r2SCAN + spin-orbit coupling run on orthorhombic In4 S3 (Pnnm), holes (remark: The undoped crystal's own electrons and holes change the coefficient by 10 μV/K or more up to 10¹⁸ per cm³ at 900 K, and the second set's often at heavier doping and lower temperature too. Those values hang on the gap, and on giving electrons and holes the same relaxation time. r2SCAN usually makes a gap too narrow. HSE06 gives these bands a gap of 1.03 eV) finished: peak relaxation-time-normalized power factor at 300 K = 4.5 ×10¹⁰ W/(m K² s), peak relaxation-time-normalized power factor at 600 K = 12 ×10¹⁰ W/(m K² s), peak relaxation-time-normalized power factor at 900 K = 18 ×10¹⁰ W/(m K² s)
r2SCAN + spin-orbit coupling run on monoclinic O2 Sb2 Se3 Sr2 (C2/m), holes (remark: The undoped crystal's own electrons and holes change the coefficient by 10 μV/K or more up to 10¹⁸ per cm³ at 900 K, and the second set's often at heavier doping and lower temperature too. Those values hang on the gap, and on giving electrons and holes the same relaxation time. r2SCAN usually makes a gap too narrow. HSE06 gives these bands a gap of 1.12 eV) finished: max. power factor/τ (Seebeck magnitude ≥ 100 μV/K, T = 300 K) = 4.4 ×10¹⁰ W/(m K² s), max. power factor/τ (Seebeck magnitude ≥ 100 μV/K, T = 600 K) = 25 ×10¹⁰ W/(m K² s)
HSE06 + spin-orbit coupling run on orthorhombic As1 O5 Sb1 (P2_12_12_1), electrons finished: peak relaxation-time-normalized power factor at 600 K = 7.3 ×10¹⁰ W/(m K² s), peak relaxation-time-normalized power factor at 900 K = 13 ×10¹⁰ W/(m K² s)
HSE06 + spin-orbit coupling run on hexagonal molybdenum sulfide selenide (P-6m2), holes finished: peak relaxation-time-normalized power factor at 300 K = 7.6 ×10¹⁰ W/(m K² s), peak relaxation-time-normalized power factor at 600 K = 18 ×10¹⁰ W/(m K² s), peak relaxation-time-normalized power factor at 900 K = 30 ×10¹⁰ W/(m K² s)
HSE06 + spin-orbit coupling run on monoclinic Ge1 Pt1 S3 (C2/m), electrons finished: max. power factor/τ (Seebeck magnitude ≥ 100 μV/K, T = 300 K) = 2.5 ×10¹⁰ W/(m K² s), max. power factor/τ (Seebeck magnitude ≥ 100 μV/K, T = 600 K) = 7.1 ×10¹⁰ W/(m K² s)
r2SCAN + spin-orbit coupling run on orthorhombic Sr2Si (Pnma), electrons (remark: The undoped crystal's own electrons and holes change the coefficient by 10 μV/K or more up to 10¹⁹ per cm³ at 900 K, and the second set's often at heavier doping and lower temperature too. Those values hang on the gap, and on giving electrons and holes the same relaxation time. r2SCAN usually makes a gap too narrow) finished: peak relaxation-time-normalized power factor at 600 K = 22 ×10¹⁰ W/(m K² s), peak relaxation-time-normalized power factor at 900 K = 35 ×10¹⁰ W/(m K² s)
r2SCAN + spin-orbit coupling run on monoclinic yttrium pentaphosphide (P2_1/m), electrons (remark: The undoped crystal's own electrons and holes change the coefficient by 10 μV/K or more up to 10¹⁹ per cm³ at 600 K and up to 10¹⁹ at 900 K, and the second set's often at heavier doping and lower temperature too. Those values hang on the gap, and on giving electrons and holes the same relaxation time. r2SCAN usually makes a gap too narrow. HSE06 gives these bands a gap of 0.70 eV) finished: peak relaxation-time-normalized power factor at 300 K = 3.8 ×10¹⁰ W/(m K² s), peak relaxation-time-normalized power factor at 600 K = 11 ×10¹⁰ W/(m K² s), peak relaxation-time-normalized power factor at 900 K = 21 ×10¹⁰ W/(m K² s)
HSE06 + spin-orbit coupling run on rhombohedral Bi1 S1 Sb1 Te2 (R3m), electrons finished: peak relaxation-time-normalized power factor at 600 K = 6.7 ×10¹⁰ W/(m K² s), peak relaxation-time-normalized power factor at 900 K = 15 ×10¹⁰ W/(m K² s)
r2SCAN + spin-orbit coupling run on alpha-molybdenum(VI) oxide (Pnma), electrons finished: peak relaxation-time-normalized power factor at 300 K = 14 ×10¹⁰ W/(m K² s), peak relaxation-time-normalized power factor at 600 K = 32 ×10¹⁰ W/(m K² s), peak relaxation-time-normalized power factor at 900 K = 50 ×10¹⁰ W/(m K² s)
r2SCAN + spin-orbit coupling run on orthorhombic Ag1 As1 K2 (Cmcm), electrons finished: peak relaxation-time-normalized power factor at 300 K = 5.0 ×10¹⁰ W/(m K² s), peak relaxation-time-normalized power factor at 600 K = 18 ×10¹⁰ W/(m K² s), peak relaxation-time-normalized power factor at 900 K = 38 ×10¹⁰ W/(m K² s)
HSE06 + spin-orbit coupling run on La3SbO7 (Cmcm), holes finished: peak relaxation-time-normalized power factor at 300 K = 7.7 ×10¹⁰ W/(m K² s), peak relaxation-time-normalized power factor at 600 K = 17 ×10¹⁰ W/(m K² s), peak relaxation-time-normalized power factor at 900 K = 20 ×10¹⁰ W/(m K² s)
r2SCAN + spin-orbit coupling run on Cu6SnWS8 (F-43m), electrons (remark: The undoped crystal's own electrons and holes change the coefficient by 10 μV/K or more up to 10¹⁸ per cm³ at 900 K, and the second set's often at heavier doping and lower temperature too. Those values hang on the gap, and on giving electrons and holes the same relaxation time. r2SCAN usually makes a gap too narrow. HSE06 gives these bands a gap of 1.60 eV) finished: max. power factor/τ (Seebeck magnitude ≥ 100 μV/K, T = 300 K) = 1.8 ×10¹⁰ W/(m K² s), max. power factor/τ (Seebeck magnitude ≥ 100 μV/K, T = 600 K) = 5.6 ×10¹⁰ W/(m K² s)
HSE06 + spin-orbit coupling run on tetragonal Ag1 O1 P1 Th1 (P4/nmm), holes finished: peak relaxation-time-normalized power factor at 300 K = 3.1 ×10¹⁰ W/(m K² s), peak relaxation-time-normalized power factor at 600 K = 11 ×10¹⁰ W/(m K² s), peak relaxation-time-normalized power factor at 900 K = 21 ×10¹⁰ W/(m K² s)
r2SCAN + spin-orbit coupling run on S (P3221), holes finished: peak relaxation-time-normalized power factor at 300 K = 14 ×10¹⁰ W/(m K² s), peak relaxation-time-normalized power factor at 600 K = 24 ×10¹⁰ W/(m K² s), peak relaxation-time-normalized power factor at 900 K = 29 ×10¹⁰ W/(m K² s)
HSE06 + spin-orbit coupling run on orthorhombic F7 Sb1 Zn1 (Imma), electrons finished: peak relaxation-time-normalized power factor at 300 K = 3.5 ×10¹⁰ W/(m K² s), peak relaxation-time-normalized power factor at 600 K = 9.5 ×10¹⁰ W/(m K² s), peak relaxation-time-normalized power factor at 900 K = 17 ×10¹⁰ W/(m K² s)
HSE06 + spin-orbit coupling run on orthorhombic Ag1 Nb1 S3 (Cmcm), holes finished: peak relaxation-time-normalized power factor at 300 K = 3.9 ×10¹⁰ W/(m K² s), peak relaxation-time-normalized power factor at 600 K = 11 ×10¹⁰ W/(m K² s), peak relaxation-time-normalized power factor at 900 K = 23 ×10¹⁰ W/(m K² s)